We ran the study of adsorption in the RPA (on RPBE's orbitals and structures) on 211 MAX phase AlTa2C(0001) and found that its RPA site-preference energy of CO (top minus best other site) is 0.67 eV.